1. K₂PbNi(NO₂)₆(110) surface (space group #202), terminated by O over 2 O, 2 N, O and 2 O: r²SCAN+U Δz of surface O (positive away from the slab center) -0.05 angstrom
2. ErMoB₄(010) surface (space group #55), terminated by B over B and Er: DFT (r2SCAN) Δz of surface B (positive away from the slab center) -0.17 angstrom
3. suredaite (PbSnS₃), (101)-oriented surface, terminated by Pb over a half-occupied layer of S, S, PbS and Sn: r²SCAN+rVV10 Δz of surface Pb (positive away from the slab center) -0.22 angstrom
4. YRh₄Ga₂Al(0001) surface (space group #166), terminated by a half-occupied layer of Y over Rh: DFT (r2SCAN) Δz of surface Y (positive away from the slab center) -0.16 angstrom
5. Sr2Sb (space group I4/mmm), (101) surface, ending in half a plane of Sr over Sr and Sb: r²SCAN+rVV10 Δz of surface Sr (positive away from the slab center) 0.44 angstrom
6. CaZn₇O₈(112̄0) surface (space group #156), terminated by a half-occupied layer of Zn₄O₂ over O: DFT (r2SCAN) Δz of surface Zn (positive away from the slab center) -0.37 angstrom, Δz of surface O (positive away from the slab center) -0.22 angstrom
7. BaCaGaF7 (space group P2/c), (010) surface, ending in half a plane of F over 2 F: DFT (r2SCAN) Δz of surface F (positive away from the slab center) -0.09 angstrom
8. NASICON-type CuTi₂(PO₄)₃(011̄2) surface, terminated by a half-occupied layer of Cu over O: DFT (r2SCAN) Δz of surface Cu (positive away from the slab center) -0.53 angstrom